DFT results

| crystal | space group | case | functional | remark | result |
|---|---|---|---|---|---|
| GdH2O2Cl | P2_1/m | neutral Gd vacancy (VGd), supercell of 24 atoms | PBEsol+SOC | doubtful | total spin magnetic moment of the cell 21.86 μB; maximum site-projected spin moment 6.754 μB; largest absolute orbital contribution to an atom's magnetic moment 0.016 μB |
| SrMg31Ru32P32 | Cm | - | r2SCAN | - | V/N 14.7 Å^3/atom |